Simulation summary

* Ga4Al2As5Sb in Pm: GFN1-xTB (tight binding) cell volume V 287.6 Å³, number of formula units Z 1, volume per atom 23.97 Å³
* TlRbGe2Te3 in P2_13: r2SCAN+rVV10 cell volume V (Z = 4) 972.2 Å³
* hafnium titanium sulfide HfTiS4 in Cmmm: PET-OMAD-S (machine-learned potential) cell volume V 245.9 Å³, number of formula units Z 2
* UIrS3 in Pnma: GGA-PBE cell volume V (20 atoms) 366.2 Å³
* tin manganese telluride Sn2MnTe4 in C2/m: MACE-MPA-0 (machine-learned potential) cell volume V 433.1 Å³, number of formula units Z 2, volume per atom 30.93 Å³
* V2Ni5O10F2 in C2: r2SCAN+rVV10 cell volume V 402.4 Å³, number of atoms in the cell 38
* La3Cu3Ga8 intermetallic in Immm: r²SCAN cell volume V (28 atoms) 533.7 Å³
* magnesium cadmium rhodium germanide MgCd3Rh4Ge2 in Cm: PET-OMat-S (machine-learned potential) cell volume V 361.4 Å³, number of formula units Z 2
* silicon(IV) selenide in P6_222: GGA-PBE cell volume V (Z = 3) 294.0 Å³
* TiWAl in P-6m2: PET-OMat-S (machine-learned potential) cell volume V (3 atoms) 48.21 Å³
* sodium vanadium sulfide NaVS2 in I-42d: r²SCAN cell volume V (16 atoms) 376.8 Å³, volume per atom 23.55 Å³
* ZrTi2Pd5 intermetallic in I4/mmm: r2SCAN+D3(BJ) cell volume V 506.7 Å³, number of atoms in the cell 32
* vanadium indium carbide V2InC in P6_3/mmc: MACE-MPA-0 (machine-learned potential) cell volume V (8 atoms) 107.7 Å³
* ZrNbCN in P4/mmm: MACE-MPA-0 (machine-learned potential) cell volume V 47.05 Å³, number of atoms in the cell 4
* gallium aluminum telluride GaAlTe3 in Cc: r²SCAN cell volume V 648.2 Å³, number of formula units Z 4
* Pd3Sn4 in C2/m: GGA-PBEsol cell volume V (14 atoms) 282.7 Å³
* rubidium magnesium iodide Rb2MgI4 in I4/mmm: r2SCAN+D3(BJ)-ATM cell volume V 601.7 Å³, number of formula units Z 2, volume per atom 42.98 Å³
* cubic lead(II) titanate in Pm-3m: r²SCAN cell volume V (Z = 1) 61.20 Å³
* Ag3Rb2CsAsP in R3m: HSE06 cell volume V (hexagonal axes, 24 atoms) 742.6 Å³
* magnesium metaphosphate in P-31m: vdW-DF2 cell volume V 82.52 Å³, number of formula units Z 1
* ruthenium cobalt nickel silicide RuCo2NiSi8 in C2/m: MACE-MPA-0 (machine-learned potential) cell volume V (24 atoms) 326.9 Å³
* CdSbO2F in P2_1/c: r2SCAN+rVV10 cell volume V (Z = 4) 351.0 Å³
* niobium lead sulfide NbPbS2 in P6_3/mmc: GGA-PBEsol cell volume V (8 atoms) 170.0 Å³
* lithium digermanate in P4/nmm: r²SCAN cell volume V 185.9 Å³, number of atoms in the cell 18, volume per atom 10.33 Å³
* potassium sodium indium bromide KNaIn2Br4 in P2/m: HSE06 cell volume V 280.2 Å³, number of formula units Z 1
* MnFeNiGa intermetallic in F-43m: r²SCAN cell volume V 187.0 Å³, number of atoms in the cell 16
* strontium iridium indium germanide Sr2Ir4InGe3 in P-4m2: HSE06 cell volume V 193.8 Å³, number of atoms in the cell 10
* Ag2InGaO4 in P-3m1: MACE-MPA-0 (machine-learned potential) cell volume V 111.8 Å³, number of formula units Z 1
* Ga2CuPS2 in I-4m2: r²SCAN cell volume V 230.0 Å³, number of atoms in the cell 12
* yttrium scandium gallium nitride YSc2GaN4 in P2/m: GGA-PBEsol cell volume V 93.43 Å³, number of formula units Z 1
* MoPt2-type Pt2V: rev-vdW-DF2 cell volume V (Z = 2) 86.88 Å³, volume per atom 14.48 Å³
* nickel indium nitride Ni6In2N in Fm-3m: r²SCAN cell volume V 427.2 Å³, number of atoms in the cell 36